Calculated properties

compound & symmetry & system & method & result \\
\hline
HfTaCN & P4/mmm & on the lattice of TiTaCN & GGA-PBE & density of states within about 0.2 eV of the Fermi level 0.278 states/eV per atom; mean Fermi velocity 9.887 10⁵ m/s \\
Ni4GeSi3 & Pm & +1% biaxial strain in the (001) plane & GGA-PBE & density of states within about 0.2 eV of the Fermi level 0.269 states/eV per atom; energy relative to the unstrained cell 2.202 meV/atom; mean in-plane stress, positive in tension 2.729 GPa \\